compound	symmetry	theory	remark	result
KTlTeO3	P-3	r2SCAN meta-GGA	-	electrons per atom (filled shells, Te 5s) 1.2; band centre from the valence band top (filled shells, Te 5s) -8.67 eV; electrons per atom (filled shells, Te 5p) 2.1; band centre from the valence band top (filled shells, Te 5p) -4.20 eV; electrons per atom (filled shells, O 2p) 5.0; band centre from the valence band top (filled shells, O 2p) -2.36 eV
ZnAlPO	P4/nmm	r²SCAN+rVV10	-	volume 15 Å³ per atom
CaB2O4	Pbcn	HSE06 hybrid DFT	-	calculated least direct gap 7.38 eV
Pd3Se	Cmcm	PET-OMat-S (machine-learned potential)	without LO-TO splitting	highest zone-center phonon 247 cm⁻¹